First-principles data

Formula, Symmetry, Functional, Result, expt.
Ca3MgO4 (calcium magnesium oxide), P4/mmm, r²SCAN, energy above the convex hull 90 meV atom⁻¹; atomisation energy per atom 5.48 eV per atom; density 3.37 g cm⁻³, -
K2IrH6, Fm-3m, r²SCAN, energy above the convex hull 189 meV atom⁻¹; atomisation energy per atom 2.77 eV per atom; density 3.35 g cm⁻³; energy of formation including the spin-orbit interaction -0.233 eV per atom, -
knebelite (MnFeSiO4), -, r²SCAN+U, energy above the convex hull 8 meV atom⁻¹; density 4.27 g cm⁻³, "density = 4.1 g/cm³ (olivine, printed as specific gravity)"
LiMnPaSe4 (lithium manganese protactinium selenide), Imma, r²SCAN+rVV10, energy above the convex hull 28 meV atom⁻¹; atomisation energy per atom 4.57 eV per atom; density 5.79 g cm⁻³; energy of formation including the spin-orbit interaction -1.328 eV per atom, -
SrAs, Immm, r²SCAN+rVV10, energy above the convex hull 92 meV atom⁻¹; atomisation energy per atom 3.71 eV per atom; density 4.18 g cm⁻³, -
NaAg2Bi3Se6 (sodium silver bismuth selenide), C2/m, r²SCAN+rVV10, energy above the convex hull 7 meV atom⁻¹; atomisation energy per atom 3.11 eV per atom; density 7.43 g cm⁻³; energy of formation including the spin-orbit interaction -0.432 eV per atom, -
ZnMn3O7 (zinc manganese oxide), R-3, r²SCAN+U, energy above the convex hull 20 meV atom⁻¹; density 4.83 g cm⁻³, -
Cs3PaSn2S6 (cesium protactinium tin sulfide), C2/m, r²SCAN+rVV10, energy above the convex hull 23 meV atom⁻¹; atomisation energy per atom 4.21 eV per atom; density 4.86 g cm⁻³; energy of formation including the spin-orbit interaction -1.332 eV per atom, -
VO2 (vanadium oxide), P-1, r²SCAN+U, energy above the convex hull 51 meV atom⁻¹; density 4.11 g cm⁻³, VO2 (P21/c): density = 4.65 g/cm³
C6H5N3O4, P-1, r²SCAN+rVV10, energy above the convex hull 564 meV atom⁻¹; atomisation energy per atom 4.75 eV per atom; density 1.75 g cm⁻³, -
BaCu2V2O8, P-1, r²SCAN, energy above the convex hull 17 meV atom⁻¹; atomisation energy per atom 5.42 eV per atom; density 4.87 g cm⁻³, -
MgCdTeSe, Cc, r²SCAN+rVV10, energy above the convex hull 74 meV atom⁻¹; atomisation energy per atom 3.01 eV per atom; density 4.69 g cm⁻³; energy of formation including the spin-orbit interaction -0.915 eV per atom, -
C24H16Cu4N30, P-1, r²SCAN+rVV10, energy above the convex hull 385 meV atom⁻¹; atomisation energy per atom 4.92 eV per atom; density 2.05 g cm⁻³, -
Lu2Cu(SO4)2(TeO3)2, P-1, r²SCAN, energy above the convex hull 0.0 meV atom⁻¹; atomisation energy per atom 4.95 eV per atom; density 5.38 g cm⁻³; energy of formation including the spin-orbit interaction -1.954 eV per atom, -
C15H9ClO, P2_1, r²SCAN+rVV10, energy above the convex hull 230 meV atom⁻¹; atomisation energy per atom 5.45 eV per atom; density 1.52 g cm⁻³, -
NaScAt4, P2/m, r²SCAN+rVV10, energy above the convex hull 27 meV atom⁻¹; density 6.39 g cm⁻³; energy of formation including the spin-orbit interaction -1.032 eV per atom, -
Cs2RbHgF5 (cesium rubidium mercury fluoride), Immm, r²SCAN, energy above the convex hull 49 meV atom⁻¹; atomisation energy per atom 3.24 eV per atom; density 5.22 g cm⁻³; energy of formation including the spin-orbit interaction -2.457 eV per atom, -
wurtzite BN, -, r²SCAN, energy above the convex hull 78 meV atom⁻¹; atomisation energy per atom 6.79 eV per atom; density 3.49 g cm⁻³, "density = 3.48 g/cm³ (wurtzite, 300 K); BN (phase not stated): cohesive energy = 6.68 eV per atom (tetrahedrally bonded form)"
GeTe, Pmmn, r²SCAN+rVV10, energy above the convex hull 46 meV atom⁻¹; atomisation energy per atom 3.30 eV per atom; density 6.22 g cm⁻³; energy of formation including the spin-orbit interaction -0.015 eV per atom, "GeTe (R3m): cohesive energy = 589 kJ/mol (heats of formation), density = 6.14 g/cm³, formation enthalpy = -33.4 kJ/mol (298 K)"
RaZr(PO4)2, C2/m, r²SCAN, energy above the convex hull 0.0 meV atom⁻¹; atomisation energy per atom 6.12 eV per atom; density 4.50 g cm⁻³; energy of formation including the spin-orbit interaction -3.066 eV per atom, -
Rb2Li3GaS4 (rubidium lithium gallium sulfide), Ibam, r²SCAN, energy above the convex hull 0.0 meV atom⁻¹; atomisation energy per atom 3.52 eV per atom; density 2.91 g cm⁻³, -
LaGaSe2 (lanthanum gallium selenide), Pmc2_1, r²SCAN+rVV10, energy above the convex hull 37 meV atom⁻¹; atomisation energy per atom 4.77 eV per atom; density 6.17 g cm⁻³, -
Na4Tb3YSe8 (sodium terbium yttrium selenide), R-3m, r²SCAN+rVV10, energy above the convex hull 0.0 meV atom⁻¹; density 5.30 g cm⁻³, -
cerussite (PbCO3), -, r²SCAN, energy above the convex hull 0.0 meV atom⁻¹; atomisation energy per atom 5.28 eV per atom; density 6.58 g cm⁻³; energy of formation including the spin-orbit interaction -1.420 eV per atom, "cohesive energy = 2358.3 kJ/mol (298.15 K, atomisation enthalpy at 298 K), density = 6.5 g/cm³ (cerussite), formation enthalpy = -167.2 kcal/mol (cerussite)"